When CaC2-I (I4/mmm) (-1.5% uniaxial strain along [110]) is calculated with r2SCAN meta-GGA, the average lateral strain is 0.190 %.
We ran PBEsol+D3 on Cd2PbS3 (I-4m2) and found that its CBM effective mass is 0.28 m0.
When Al3NP2 (P3m1, no. 156) is calculated with PET-OMAD-S (machine-learned potential) (remark: without LO-TO splitting), the highest Γ-point phonon frequency is 660 cm⁻¹.
We ran r²SCAN with the coupling to phonons on GaMgLi2 (F-43m, no. 216) and found that its γ (r2SCAN) is 3.57 mJ/(mol K²).
We ran DFT (PBE) on the NbTiCN (11-20) surface (R3m, no. 160) (9.3 Å thick) and found that its calculated energy gap is 0.0 eV.
When AlYN2 (P3m1, no. 156) (ε_biax = -3% in the (0001) plane) is calculated with DFT (PBEsol), the length of lattice vector a is 3.358 Å, the c is 5.598 Å, the density ρ is 4.371 g/cm³, the mean nearest-neighbour distance is 1.967 Å, the min. Al–1NN distance is 1.864 Å and the longest Al bond length in the first coordination shell is 2.011 Å.
We ran DFT (PBEsol) on rock-salt sodium bromide and found that its CBM effective mass is 0.31 m0.
We ran HSE06 hybrid DFT on HgLi2SiTe4 (I-4, no. 82) and found that its calculated lowest direct bandgap is 2.45 eV.
Experiment gives LiBO2 (P21/c) a formation enthalpy of -1032.2 kJ/mol (298.15 K). We ran r²SCAN+rVV10 on lithium metaborate (P21/c, no. 14) (nonmagnetic calculation) and found that its E_f is -2.6 eV/atom.
When SnBaLiGe (Cmcm, no. 63) is calculated with r2SCAN meta-GGA, the V/N is 26 Å3/atom.
When MgBaS4 (P21/c, no. 14) is calculated with r2SCAN meta-GGA, the E_f is -1.3 eV/atom.
When GaAlN2 (R3m) (-0.8% biaxial strain in the (0001) plane) is calculated with DFT (PBEsol), the length of lattice vector a is 3.115 Å, the c is 15.43 Å, the density ρ is 4.791 g/cm³, the mean nearest-neighbour distance is 1.900 Å, the min. Al–1NN distance is 1.887 Å and the longest Al bond length in the first coordination shell is 1.898 Å.
We ran DFT (PBE) on zinc metasilicate (R32, no. 155) (+3.6% strain applied along the [0001] axis) (remark: doubtful) and found that its m_h* (harmonic average over directions) is 1.335 m0.
When LiBiO2 (P2/c) is calculated with r2SCAN meta-GGA, the electron Fröhlich coupling constant α is 1.37, the large electron polaron binding energy is 81.2 meV, the Fröhlich coupling constant for holes is 2.50, the large hole polaron binding energy is 151.9 meV, the electronic dielectric constant used for the polaron calculation is 4.56 and the zero-frequency permittivity ε(0) used in polaron modelling is 10.7.
We ran r2SCAN meta-GGA on Al2ZnAs4 (Pna21, no. 33) and found that its net magnetic moment μ is 0.0 μB per atom.
We ran r²SCAN+rVV10 on Te6O11Cl2 (Cmcm) and found that its E_f is -1.1 eV/atom.
Experimentally, Al0.5In0.5P (alloy, F-43m) has a smallest direct gap of 2.61 eV (film, 6e+17 carriers per cm³, p-type cladding layer in laser structure, photoreflectance). We ran B3PW91 on InAlP2 (P-4m2) (+1.6% biaxial strain in the (100) plane) and found that its calculated E_g^dir is 2.672 eV.
We ran time-dependent LDA on AlOs2Si (Pmma, no. 51) and found that its position of the main maximum of −Im(1/ε) in TD-DFT is 24.8 eV.
When SnRbAsSe3 (Cm, no. 8) is calculated with HSE06 hybrid DFT, the calculated energy gap is 1.7 eV.
We ran DFT (PBEsol) on GaAl2NP2 (P3m1) (-2.25% biaxial strain in the (0001) plane) and found that its calculated energy gap is 0.0 eV.
When Sr2H3Cl (P-3m1, no. 164) is calculated with r²SCAN+rVV10, the density ρ is 3.55 g/cm³, the signed distance to the hull of all other phases (positive above) is 17 meV per atom and the energy of cohesion is 3.31 eV/atom.
When the ordered InP0.5As0.5 (1 1 0) surface (I-42d, no. 122) (8.4 Å thick) is calculated with DFT-LDA, the conduction band minimum below the vacuum level is 4.0 eV.
We ran optB86b-vdW on BiSbBr6 (R3) and found that its E_f is -0.7 eV/atom.
Experiment gives LaPO4 (P21/c) a band gap of 8.7 eV. We ran HSE06 hybrid DFT on LaPO4 (P6422) and found that its calculated energy gap is 7.0 eV.
When strontium zinc oxide (Pnma, no. 62) is calculated with r²SCAN+rVV10, the density ρ is 5.66 g/cm³, the signed distance to the hull of all other phases (positive above) is -14 meV per atom and the energy of cohesion is 4.71 eV/atom.
We ran DFT-LDA on the AlTiN2 (11-20) surface (P3m1, no. 156) (4.7 Å thick) and found that its mean density of states in a window of roughly ±0.2 eV centred on E_F is 0.452 states/eV per atom.
We ran DFT (PBE) on rock-salt strontium selenide (Fm-3m, no. 225) and found that its isotropic aggregate V_P is 4.190 km/s, its polycrystalline transverse sound velocity is 2.480 km/s and its Debye temperature from elastic constants is 259.6 K.
We ran HSE06+D3 on ordered SnSe0.5S0.5 (Pmn21, no. 31) and found that its calculated lowest direct bandgap is 1.03 eV, its density ρ is 6.01 g/cm³ and its signed distance to the hull of all other phases (positive above) is 6 meV per atom.
We ran r²SCAN+U on KCuNiF6 (R-3m) and found that its maximum magnetic moment on an individual atom is 1.59 μ_B and its magnetization is 0.00 T.
As measured, NbC (Fm-3m) at ambient pressure has an electron–phonon coupling constant of 0.72. We ran DFT (PBEsol) on cubic niobium carbide (at a pressure of 3 GPa) and found that its λ_ep is 0.779 and its electronic MFP λ_e (T = 300 K) is 4.297 nm.
When YFe4Co4Ni4 (I4/mmm) is calculated with r2SCAN meta-GGA, the maximum magnetic moment on an individual atom is 2.95 μ_B, the magnetization is 1.49 T, the absolute spin polarisation at the Fermi level is 70 % and the FM stabilisation energy against the most favourable competing order is 55 meV per magnetic atom.
When La2Ge2Te (R-3m, no. 166) is calculated with DFT (PBEsol), the density ρ is 6.76 g/cm³ and the density of states at the Fermi energy is 0.44 per eV per atom.